* MgZr<sub>2</sub>F<sub>10</sub> in C2/c, neutral missing magnesium atom (V<sub>Mg</sub>), Mg-rich: r2SCAN change in total magnetization 0.0 μB